Compound; Symmetry; Theory; Isochoric heat capacity (50 K) [J/(mol K)]; Isochoric heat capacity (100 K) [J/(mol K)]; Isochoric heat capacity (200 K) [J/(mol K)]; Isochoric heat capacity (298 K) [J/(mol K)]; Isochoric heat capacity (600 K) [J/(mol K)]; Isochoric heat capacity (1000 K) [J/(mol K)]
AlVW2O8; P2/c; r2SCAN+U; 20; 68; 160; 215; 272; 289
AgOF; P-1, triclinic; DFT (r2SCAN); 29.7; 49.5; 63.3; 67.5; 71.4; 73.5
RbBe2PH2; Cmcm, orthorhombic; DFT (r2SCAN); 24.6; 40.8; 67.8; 87.6; 121.2; 136.8
Sr6(BP4O16)(PO4); I-4c2, tetragonal; DFT (r2SCAN); 122; 269; 432; 534; 691; 755
Hf3ZrO8; I-42m; DFT (r2SCAN); 42; 98; 180; 227; 276; 290
spinel MgSc2Te4; -; r2SCAN+rVV10; 70.7; 123.2; 157.5; 166.6; 172.2; 173.6
EuOs2P2; I4/mmm, tetragonal; DFT (r2SCAN); 38.5; 68.5; 100.0; 112.0; 121.0; 123.5
Ag3TaTe4; P-43m, cubic; r2SCAN+rVV10; 96.8; 156.8; 186.4; 193.6; 198.4; 199.2
Na4P3; Cmcm, orthorhombic; DFT (r2SCAN); 45.5; 106.4; 149.1; 161.7; 171.5; 173.6
CsLi2(OH)3; P21/m; DFT (r2SCAN); 31.5; 65.7; 117.9; 148.5; 183.6; 196.2
CaMg4S5; C2/m, monoclinic; DFT (r2SCAN); 32; 120; 201; 226; 243; 247
LaTa(PO4)2(SO4); Cc, monoclinic; DFT (r2SCAN); 61; 131; 219; 277; 364; 400
h-ZrRuP; P-62m, hexagonal; DFT (r2SCAN); 14.7; 38.4; 60.6; 67.5; 72.9; 74.1
BaGeSe2; Pmc21, orthorhombic; r2SCAN+rVV10; 46.4; 77.6; 92.8; 96.4; 98.8; 99.6
ordered ZnTe0.2Se0.8; I-4m2, tetragonal; DFT (r2SCAN); 17.2; 34.0; 44.8; 47.6; 49.2; 49.6
BaGeSi3O9; P-6c2, hexagonal; DFT (r2SCAN); 34; 85; 169; 225; 302; 330
BaCu2Te2; Pnma, orthorhombic; r2SCAN+rVV10; 65.5; 102.5; 118.5; 122.0; 124.0; 124.5
TiSnO4; I41md, tetragonal; DFT (r2SCAN); 12.6; 40.2; 85.8; 111.6; 138.0; 145.2
Ag3(SeO4)F; P-43m; DFT (r2SCAN); 78.3; 125.1; 167.4; 188.1; 211.5; 219.6
Sr2FePtO6; P21/c; r2SCAN+U; 38; 100; 172; 205; 236; 244
SmScSi; I4/mmm, tetragonal; DFT (r2SCAN); 21.0; 46.8; 65.4; 70.2; 73.5; 74.4
Cd3PCl3; P-3m1, trigonal; r2SCAN+rVV10; 74.2; 121.1; 154.7; 164.5; 172.2; 173.6
Mn3SiO4F2; Pnma, orthorhombic; r2SCAN+U; 30; 88; 158; 192; 230; 242
ScTaO4; Pnc2, orthorhombic; DFT (r2SCAN); 12.6; 40.8; 86.4; 111.6; 137.4; 145.2
Cu2SiTe2Se; Cmc21, orthorhombic; DFT (r2SCAN); 55.2; 100.8; 132.0; 141.0; 147.6; 148.8
NiMn4O8; C2/m; r2SCAN+U; 22; 70; 172; 234; 296; 313
ordered Mg0.25Zn0.75Te; I-42m, tetragonal; r2SCAN+rVV10; 20.4; 35.8; 45.4; 47.8; 49.4; 49.6
Y2MgGeO6; R-3, rhombohedral; DFT (r2SCAN); 31; 75; 147; 188; 231; 242
FeSbO2F2; C2/c, monoclinic; r2SCAN+U; 19.8; 55.2; 100.8; 121.8; 141.6; 146.4
cubic Cs2AgBiCl6; -; r2SCAN+rVV10; 149; 204; 235; 242; 248; 249
CuCoGaO4; Imma, orthorhombic; r2SCAN+U; 11.9; 44.8; 102.9; 133.0; 162.4; 170.1
CsIn3; I-4m2, tetragonal; DFT (r2SCAN); 65.6; 87.2; 96.4; 98.0; 99.2; 99.6